Compound  Space group  Case  Method  Remark  Result
MgZn2(AsO4)2  P21/c  O vacancy, site 4e at 0.28 0.64 0.46  r2SCAN with HSE06 band edges  further charges may be stable  transition level above valence band (+2/0) 2.18 eV; transition level below conduction band (+2/0) 2.71 eV
α-quartz GeO<sub>2</sub>  P3<sub>1</sub>21  hafnium-vacancy pair (Hf<sub>Ge</sub>–Vac<sub>O</sub>)  HSE  -  transition level above valence band (+2/0) 3.29 eV; transition level below conduction band (+2/0) 2.18 eV
3C-SiC  F-43m  fluorine-for-carbon substitution  DD-RSH-CAM  further charges may be stable  transition level above valence band (+3/+2) 1.14 eV; transition level below conduction band (+3/+2) 1.31 eV; transition level above valence band (+2/+1) 1.61 eV; transition level below conduction band (+2/+1) 0.85 eV; transition level below conduction band (+1/0) 0.04 eV
wurtzite AlN  P6<sub>3</sub>mc  oxygen-nitrogen pair (O<sub>N</sub>–N<sub>i</sub>)  PBE0  O_N–N_i(-2) has rearranged away from the named sites  transition level above valence band (0/-2) 3.71 eV
Ag<sub>6</sub>Mo<sub>10</sub>O<sub>33</sub>  P-1  molybdenum vacancy defect, 2i position, fractional coordinates 0.18, -0.0, 0.68  r2SCAN with HSE06 band edges  further charges may be stable  transition level above valence band (-1/-2) 0.83 eV; transition level below conduction band (-1/-2) 2.29 eV; transition level above valence band (-2/-3) 2.13 eV; transition level below conduction band (-2/-3) 0.99 eV; transition level above valence band (-3/-4) 2.41 eV; transition level below conduction band (-3/-4) 0.71 eV
brownmillerite Sr<sub>2</sub>In<sub>2</sub>O<sub>5</sub>  Ima2  oxygen interstitial  HSE  further charges may be stable  transition level above valence band (0/-2) 0.99 eV; transition level below conduction band (0/-2) 1.31 eV
Cs<sub>2</sub>O<sub>2</sub>  Immm  nitrogen-for-oxygen substitution  HSE  -  transition level above valence band (+1/0) 0.74 eV; transition level below conduction band (+1/0) 2.49 eV; transition level above valence band (0/-1) 3.00 eV; transition level below conduction band (0/-1) 0.23 eV
monoclinic HfO<sub>2</sub>  P2<sub>1</sub>/c  nitrogen-scandium pair (N<sub>O</sub>–Sc<sub>Hf</sub>)  PBE0  -  transition level above valence band (+2/+1) 2.01 eV; transition level above valence band (+1/-2) 2.52 eV
rhombohedral GeTe  -  antimony-for-germanium substitution  DD-RSH-CAM  further charges may be stable  transition level above valence band (+1/0) 0.56 eV; transition level below conduction band (+1/0) 0.00 eV
ordered In<sub>0.5</sub>Al<sub>0.5</sub>P  I-42d  phosphorus vacancy defect  HSE  -  transition level above valence band (+3/+1) 0.27 eV; transition level below conduction band (+3/+1) 2.09 eV; transition level above valence band (+1/-1) 1.57 eV; transition level below conduction band (+1/-1) 0.79 eV
a-AlMgO (atomic ratio Al:Mg:O = 28.6:14.3:57.1)  -  oxygen vacancy defect, mean value for the sites sampled  HSE  this method failed its lab check; a learned potential made the glass  transition level above valence band (+2/+1) 3.94 eV; transition level below conduction band (+2/+1) 1.24 eV; transition level above valence band (+1/0) 3.33 eV; transition level below conduction band (+1/0) 1.85 eV; transition level above valence band (+2/0) 3.63 eV; transition level below conduction band (+2/0) 1.54 eV
β-B<sub>2</sub>O<sub>3</sub>  -  fluorine-for-oxygen substitution, site at 0 0.25 0.93, multiplicity 4, Wyckoff letter a  DD-RSH-CAM  further charges may be stable  transition level above valence band (+1/-1) 7.59 eV; transition level below conduction band (+1/-1) 5.37 eV